Hf$_{2}$VGe$_{2}$ (space group P4/mbm); r²SCAN; unit cell volume (Z = 2): 171.6 Å³
CuPt-ordered Ga2PAs (space group R3m); LDA; unit cell volume (hexagonal axes): 249.0 Å³; number of atoms in the cell: 12